First-principles data

Task: estimate the r2SCAN+rVV10 result for cesium sodium yttrium chloride [Fm-3m].
Answer: hull distance 0.0 meV per atom, energy of cohesion 4.03 eV/atom and mass density 3.26 g/cm^3

Q: What does r2SCAN+rVV10 give for HgH<sub>2</sub>F<sub>5</sub> [P1]?
A: The hull distance is 81 meV per atom, the energy of cohesion is 2.65 eV/atom, the mass density is 5.29 g/cm^3 and the formation enthalpy with spin-orbit coupling is -1.421 eV/atom.

Q: What does r2SCAN+U give for K3CeSb2O6 [P-3m1]?
A: The hull distance is 0.0 meV per atom and the mass density is 4.18 g/cm^3.

Task: estimate the r2SCAN+rVV10 result for PbSbF<sub>7</sub> [P-1].
Answer: hull distance 0.0 meV per atom, energy of cohesion 3.96 eV/atom, mass density 6.31 g/cm^3 and formation enthalpy with spin-orbit coupling -2.566 eV/atom